[DFT (PBEsol)] CuZnCa2O4 (Cmmm, orthorhombic): volume of the unit cell = 188.9 Å³, number of atoms in the cell = 16
[r2SCAN meta-GGA] digallium trisulfide (R-3c, rhombohedral): volume of the unit cell (hexagonal axes) = 545.5 Å³, number of formula units Z = 6, volume per atom = 18.18 Å³
[SevenNet-l3i5 (machine-learned potential)] delta-molybdenum mononitride (P63mc, hexagonal): unit cell volume (Z = 8) = 164.1 Å³, volume per atom = 10.26 Å³
[r²SCAN+rVV10] PbCaSrSe3 (I4mm, tetragonal): unit cell volume (Z = 2) = 342.7 Å³, volume per atom = 28.56 Å³
[PET-MAD-S 1.6 (machine-learned potential)] MoHfS5 (I4mm, tetragonal): unit cell volume (14 atoms) = 484.0 Å³
[PET-OMAD-S (machine-learned potential)] MoW3 (P2/m, monoclinic): volume of the unit cell = 62.48 Å³, number of atoms in the cell = 4, volume per atom = 15.62 Å³
[DFT (PBEsol)] TcCuF6 (R-3): volume of the unit cell (hexagonal axes) = 296.6 Å³, number of formula units Z = 3
[r2SCAN meta-GGA] SmNiGa (Pnma): cell volume V (12 atoms) = 221.4 Å³